DFT results

Within r²SCAN+rVV10 and r²SCAN, Mg3ZnSe4 (P-43m) (remark: signs depend on the cell's orientation) is found to have a piezoelectric matrix element d14 (strain-charge form) of 7.4 pC/N.
Within r²SCAN+rVV10 and r²SCAN, YAlSe3 (Pm) (remark: signs depend on the cell's orientation) is found to have a piezoelectric matrix element d11 (strain-charge form) of 5.8 pC/N, a piezoelectric matrix element d12 (strain-charge form) of -5.8 pC/N, a piezoelectric matrix element d13 (strain-charge form) of -5.6 pC/N, a piezoelectric matrix element d15 (strain-charge form) of -18.2 pC/N, a piezoelectric matrix element d24 (strain-charge form) of -0.6 pC/N and a piezoelectric matrix element d26 (strain-charge form) of 1.4 pC/N.
ZnIn3AsTe4 (P1) was studied in r²SCAN+rVV10 and r²SCAN (remark: signs depend on the cell's orientation), where its piezoelectric matrix element d21 (strain-charge form) equals -0.2 pC/N, its piezoelectric matrix element d22 (strain-charge form) equals -0.2 pC/N, its piezoelectric matrix element d23 (strain-charge form) equals -0.5 pC/N, its piezoelectric matrix element d24 (strain-charge form) equals 0.5 pC/N, its piezoelectric matrix element d25 (strain-charge form) equals 2.8 pC/N and its piezoelectric matrix element d26 (strain-charge form) equals -2.9 pC/N.
Within r²SCAN, CuBS2 (P21) (remark: signs depend on the cell's orientation) is found to have a piezoelectric matrix element d14 (strain-charge form) of 6.0 pC/N, a piezoelectric matrix element d16 (strain-charge form) of -1.6 pC/N, a piezoelectric matrix element d21 (strain-charge form) of 11.9 pC/N, a piezoelectric matrix element d22 (strain-charge form) of -10.0 pC/N, a piezoelectric matrix element d23 (strain-charge form) of -10.1 pC/N and a piezoelectric matrix element d25 (strain-charge form) of 28.6 pC/N.
La2CoTi3O10 (I-4m2) was studied in r²SCAN+U and HSE06 (remark: signs depend on the cell's orientation), where its piezoelectric matrix element d15 (strain-charge form) equals 0.3 pC/N and its piezoelectric matrix element d31 (strain-charge form) equals -0.4 pC/N.
Lu3AlO6 (Cmc2_1) was studied in r²SCAN (remark: signs depend on the cell's orientation), where its piezoelectric matrix element d15 (strain-charge form) equals 6.6 pC/N, its piezoelectric matrix element d24 (strain-charge form) equals 3.5 pC/N, its piezoelectric matrix element d31 (strain-charge form) equals -0.3 pC/N, its piezoelectric matrix element d32 (strain-charge form) equals -1.9 pC/N and its piezoelectric matrix element d33 (strain-charge form) equals 1.9 pC/N.
Within r²SCAN, BeZnSn2As4 (I-42m) (remark: signs depend on the cell's orientation) is found to have a piezoelectric matrix element d14 (strain-charge form) of -1.4 pC/N and a piezoelectric matrix element d36 (strain-charge form) of -0.7 pC/N.
Ag2SiSe3 (Cc) was studied in r²SCAN+rVV10 and r²SCAN (remark: signs depend on the cell's orientation), where its piezoelectric matrix element d11 (strain-charge form) equals -0.6 pC/N, its piezoelectric matrix element d12 (strain-charge form) equals 1.0 pC/N, its piezoelectric matrix element d13 (strain-charge form) equals 2.1 pC/N, its piezoelectric matrix element d15 (strain-charge form) equals -6.7 pC/N, its piezoelectric matrix element d24 (strain-charge form) equals -4.6 pC/N and its piezoelectric matrix element d26 (strain-charge form) equals 2.5 pC/N.
Within r²SCAN, LuY7O12 (I212121) (remark: signs depend on the cell's orientation) is found to have a piezoelectric matrix element d14 (strain-charge form) of 0.0 pC/N, a piezoelectric matrix element d25 (strain-charge form) of 0.1 pC/N and a piezoelectric matrix element d36 (strain-charge form) of 0.3 pC/N.
RbCd(CO3)F (P-6c2) was studied in r²SCAN (remark: signs depend on the cell's orientation), where its piezoelectric matrix element d22 (strain-charge form) equals 0.5 pC/N.
Within r²SCAN, SiO2 (C222_1) (remark: signs depend on the cell's orientation) is found to have a piezoelectric matrix element d14 (strain-charge form) of 0.3 pC/N, a piezoelectric matrix element d25 (strain-charge form) of 4.8 pC/N and a piezoelectric matrix element d36 (strain-charge form) of -1.7 pC/N.
Within r²SCAN+U and PBEsol+U, Ca3Mn2O7 (Cmc2_1) (remark: signs depend on the cell's orientation) is found to have a piezoelectric matrix element d15 (strain-charge form) of -0.1 pC/N, a piezoelectric matrix element d24 (strain-charge form) of -1.8 pC/N, a piezoelectric matrix element d31 (strain-charge form) of 0.6 pC/N, a piezoelectric matrix element d32 (strain-charge form) of 1.2 pC/N and a piezoelectric matrix element d33 (strain-charge form) of -3.0 pC/N.
CaMn4O6 (P2_1) was studied in r²SCAN+U and HSE06 (remark: signs depend on the cell's orientation), where its piezoelectric matrix element d14 (strain-charge form) equals -1.5 pC/N, its piezoelectric matrix element d16 (strain-charge form) equals 1.3 pC/N, its piezoelectric matrix element d21 (strain-charge form) equals 0.4 pC/N, its piezoelectric matrix element d22 (strain-charge form) equals -2.2 pC/N, its piezoelectric matrix element d23 (strain-charge form) equals -0.3 pC/N and its piezoelectric matrix element d25 (strain-charge form) equals -2.9 pC/N.
Within r²SCAN+rVV10 and r²SCAN, AgInSiSe4 (I-4) (remark: signs depend on the cell's orientation) is found to have a piezoelectric matrix element d14 (strain-charge form) of 8.8 pC/N, a piezoelectric matrix element d15 (strain-charge form) of -1.2 pC/N, a piezoelectric matrix element d31 (strain-charge form) of -2.5 pC/N and a piezoelectric matrix element d36 (strain-charge form) of 3.9 pC/N.
Within r²SCAN, Mg2ScSbO6 (R3) (remark: signs depend on the cell's orientation) is found to have a piezoelectric matrix element d11 (strain-charge form) of -0.4 pC/N, a piezoelectric matrix element d14 (strain-charge form) of 0.4 pC/N, a piezoelectric matrix element d15 (strain-charge form) of 1.9 pC/N, a piezoelectric matrix element d22 (strain-charge form) of 0.9 pC/N, a piezoelectric matrix element d31 (strain-charge form) of -0.9 pC/N and a piezoelectric matrix element d33 (strain-charge form) of 0.5 pC/N.
ZnInGaO4 (R3m) was studied in r²SCAN (remark: signs depend on the cell's orientation), where its piezoelectric matrix element d15 (strain-charge form) equals 3.3 pC/N, its piezoelectric matrix element d22 (strain-charge form) equals 1.5 pC/N, its piezoelectric matrix element d31 (strain-charge form) equals 2.0 pC/N and its piezoelectric matrix element d33 (strain-charge form) equals -4.3 pC/N.